Calculated properties

Formula, Symmetry, Method, Remark, Result
copper iron diselenide, P-42m, PET-OMat-S (machine-learned potential), not the ground state, unit-cell volume (Z = 2) 171.4 Å³
LiCdGaS3, Pnnm, r2SCAN+rVV10, -, unit-cell volume (24 atoms) 507.4 Å³
MgZnSn2O6, Imm2, B3LYP, -, unit-cell volume 342.4 Å³; number of formula units Z 2; volume per atom 17.12 Å³
MnFeAs, P4/nmm, GGA-PBE, -, unit-cell volume (Z = 2) 80.76 Å³; volume per atom 13.46 Å³
kyawthuite (bismuth antimonate), -, optB86b-vdW, -, unit-cell volume 316.6 Å³; number of formula units Z 4; volume per atom 13.19 Å³
CsMnZrAsS2, Cmcm, r2SCAN+rVV10, -, unit-cell volume (Z = 4) 619.7 Å³; volume per atom 25.82 Å³
ordered Al0.25Ga0.75N, P-43m, SevenNet-l3i5+D3(BJ) (machine-learned potential), -, unit-cell volume 89.80 Å³; number of atoms in the cell 8
Pb4Sb2O, I4/mmm, GGA-PBEsol, -, unit-cell volume 394.0 Å³; number of atoms in the cell 14
Y4MgNi4, Immm, r²SCAN, -, unit-cell volume 370.3 Å³; number of formula units Z 2
Ta4B2C3, P-6m2, r²SCAN, -, unit-cell volume 95.04 Å³; number of formula units Z 1
FeSi-type osmium monosilicide, P213, r²SCAN, -, unit-cell volume (Z = 4) 107.7 Å³
titanium, Fm-3m, GGA-PBE, -, unit-cell volume 69.60 Å³; number of atoms in the cell 4